Crystal, Symmetry, System, Theory, Result
tetragonal Pt₂NiW, "I4/mmm, #139", -, DFT-r2SCAN, calculated band gap with SOC 0.00 eV
triclinic Pb₄Sb₆S₁₃, "P1, #1", under 0.5 GPa pressure, HISS+SOC, calculated min. direct gap 1.705 eV; hole effective mass (harmonic mean over directions) 1.118 m_e